stannic oxide (SnO2) [P4_2/nmc] was studied in DFT-PBE (remark: doubtful), where its volume of the conventional unit cell equals 70.91 Å³ and its number of atoms in the cell equals 6.
Cu3Mg [Pm-3m] was studied in optB86b-vdW, where its cell volume equals 52.52 Å³ and its number of formula units Z equals 1.
Cs5BaMg6Mn6Bi12 [Pmm2] was studied in DFT-r2SCAN, where its unit cell volume equals 2044 Å³ and its number of atoms in the cell equals 60.
Within DFT-r2SCAN, Nb2MoO6 [P-31c] is found to have a volume of the conventional unit cell (18 atoms) of 203.6 Å³ and a volume per atom of 11.31 Å³.
Within DFT-r2SCAN, Sr4AsBiO [I4mm] is found to have a cell volume (14 atoms) of 418.9 Å³.
Within DFT-r2SCAN, ScAl3N4 [Pmn2_1] is found to have a unit cell volume of 180.5 Å³, a number of formula units Z of 2 and a volume per atom of 11.28 Å³.
GeSiO4 [Cmmm] was studied in DFT-PBEsol, where its volume of the conventional unit cell equals 103.5 Å³, its number of formula units Z equals 2 and its volume per atom equals 8.623 Å³.
Within PET-OMAD-S (machine-learned potential), CuGaSeTe [Cc] is found to have a volume of the unit cell of 385.1 Å³, a number of formula units Z of 4 and a volume per atom of 24.07 Å³.
Within DFT-HSE06, RbBiS2 [R3m] is found to have a unit cell volume (hexagonal axes, 12 atoms) of 346.4 Å³.
Within DFT-r2SCAN, TiNbSn2 [R-3m] is found to have a conventional cell volume (hexagonal axes, 156 atoms) of 3145 Å³.
BiGa2O5 [P2_1/c] was studied in r2SCAN+rVV10, where its unit cell volume equals 706.6 Å³ and its number of atoms in the cell equals 64.
MnCrSbO6 [P4_2nm] was studied in DFT-r2SCAN, where its conventional cell volume equals 184.0 Å³ and its number of formula units Z equals 2.
Within OFR2, stephanite (Ag5SbS4) is found to have a conventional cell volume of 821.6 Å³, a number of formula units Z of 4 and a volume per atom of 20.54 Å³.
VTi2NiSi4 [Pm] was studied in PET-OMat-S (machine-learned potential), where its cell volume (8 atoms) equals 110.7 Å³.
Ni4TiGe3 [Im-3m] was studied in DFT-PBEsol, where its conventional cell volume (Z = 2) equals 198.5 Å³.
Within DFT-PBE, delafossite CuRhO2 [R-3m] is found to have a volume of the conventional unit cell (hexagonal axes) of 147.1 Å³ and a number of formula units Z of 3.
Within DFT-r2SCAN, WMnB [C2/m] is found to have a unit cell volume of 133.4 Å³, a number of atoms in the cell of 12 and a volume per atom of 11.12 Å³.
Nb6CrRu [I4/mmm] was studied in DFT-r2SCAN, where its volume of the conventional unit cell equals 265.6 Å³ and its number of formula units Z equals 2.
Within PET-OMAD-S (machine-learned potential), ordered Cd0.25Hg0.75S [Pc] is found to have a unit-cell volume (16 atoms) of 402.7 Å³.
Within DFT-PBEsol, LuNi4Au [F-43m] is found to have a cell volume V of 316.2 Å³ and a number of formula units Z of 4.
Within DFT-PBEsol, CaMgOS [R3m] (remark: doubtful: the cell's symmetry or starting geometry may have kept it from a lower structure) is found to have a cell volume V (hexagonal axes) of 185.7 Å³ and a number of formula units Z of 3.
CsGd2F7 [Cmmm] was studied in DFT-r2SCAN, where its unit-cell volume (20 atoms) equals 373.0 Å³.
Within DFT-PBEsol, Sc2O3 [R3m] is found to have a unit cell volume (hexagonal axes) of 181.0 Å³ and a number of formula units Z of 3.
Ta3W2Cu [P4/mmm] was studied in HSEsol, where its unit-cell volume (6 atoms) equals 95.78 Å³.